DFT results

Calculations on HfCo2Zn (Fm-3m) with r2SCAN meta-GGA yield a magnetic moment per atom of 0.00 μB per atom.